DFT results

## MoMn2 [P63/mmc], double counting: fixed, bands: r2scan, kelvin: 600
r2SCAN+DMFT at 600 K with a fixed double counting, paramagnetic results
paramagnet's gap by DMFT: 0.0 eV
paramagnet's largest lasting local moment along one axis by DMFT: 0.56 μB
largest instantaneous local moment along one axis by DMFT: 2.12 μB

## orthorhombic CsNbB2O6 [Pmn2_1]
r²SCAN results
net magnetic moment: 0.00 μB per atom

## orthorhombic Sr3Zn11 [Immm]
r²SCAN results
width of hyperbolic range: 0.00 eV
mean interband ε2 from 800 to 2500 nm: 56

## Sr4IrBi [C2/c]
r²SCAN results
plasma frequency: 1.74 eV
rms Fermi velocity: 3.27 ×10⁵ m/s
resistivity times mean free path: 57.5 ×10⁻¹⁶ Ω m²
lowest plasma frequency: 1.33 eV
highest plasma frequency: 2.09 eV
resistivity times mean free path along best axis: 41.5 ×10⁻¹⁶ Ω m²

## tetragonal ScZrMoO6 [P4_2nm]
r2SCAN+U results
mean Bader basin volume (Sc): 8.4 Å³
mean Bader basin volume (Zr): 10.1 Å³
mean Bader basin volume (Mo): 9.5 Å³
mean Bader basin volume (O): 13.4 Å³

## monoclinic NaHS [C2]
HSE06+BSE results
binding energy of the lowest direct exciton: 1.186 eV
energy of the lowest bright exciton: 3.212 eV
refractive index at 589 nm with excitons: 1.881

## 2H-MoS2 [P63/mmc], S vacancy
r2SCAN+rVV10 with HSE06 band edges results
unpaired electrons (charge 0): 0.00
unpaired electrons (charge -1): 1

## tetragonal Sc4O5 [I4/m]
r²SCAN results
net magnetic moment: 0.00 μB per atom

## Pb4Zn2Se5Te [P3m1], on the lattice of Cd4Zn2Se5Te
HSE results
computed band gap: 0.44 eV

## monoclinic NpNbO4 [C2/c]
r2SCAN shifted to the HSE06 gap results
computed onset above band gap: 0.02 eV
onset of direct absorption at 10 per μm: 1.84 eV
direct absorption at 589 nm: 23 per μm
efficiency of an ideal solar cell 0.5 μm thick by direct absorption: 27.4 %

## monoclinic AgBiO2 [C2/m]
r²SCAN results
electrons per atom (filled shells, O 2p): 5.0
band centre from the valence band top (filled shells, O 2p): -2.84 eV

## monoclinic Cs2Al2Sb2S [C2/m]
GGA-PBEsol results
transverse speed of sound in a polycrystal: 1.870 km/s
elastic Debye temperature: 192.3 K